Co₄W₃Nb₂ (P3̄m1) was studied in PBEsol (remark: doubtful: this method may have relaxed the cell to another structure than the given one), where its net magnetic moment μ equals 0.23 μ_B/atom. VO₂ (Cmcm) (under biaxial strain of +2.25% in the (001) plane) was studied in r2SCAN, where its net magnetic moment μ equals 0.33 μ_B/atom. Within PBEsol+SOC, L12 FeNi₃ (Pm3̄m) (-1% [110] uniaxial strain) is found to have a net magnetic moment μ of 1.17 μ_B/atom. Experiment gives unstrained Fe0.25Ni0.75 (Pm-3m) a saturation moment per atom of 1.22 μB (single crystal, 300 K, atomically ordered, volume magnetization). Within r2SCAN, In₇Cu₄Co (Cmm2) is found to have a net magnetic moment μ of 0.12 μ_B/atom. GaSrNaTeO₆ (I4̄) was studied in r2SCAN, where its net magnetic moment μ equals 0.00 μ_B/atom. Within r2SCAN, NiCo₂MnVTaSb₃ (Cm) is found to have a net magnetic moment μ of 0.67 μ_B/atom. Within vdW-DF3-opt2, bcc Ta is found to have a net magnetic moment μ of 0.00 μ_B/atom. Within r2SCAN+U+rVV10, V₃LiOF₁₁ (P2₁) is found to have a net magnetic moment μ of 0.00 μ_B/atom.